Calculated properties

With r2SCAN, we obtain for SbSiAs₄Te₃ (P3̄) a unit cell volume (18 atoms) of 588.8 Å³.